Crystal  Space group  Theory  Result
SrV2O6  C2/c  r2SCAN+U  crystallographic density Dx 2.98 g/cm^3; decomposition energy ΔEd (compound minus competing phases) 24 meV/atom
Sr2MnScSe5  Cmc21  HSE06  calculated band-gap energy 0.00 eV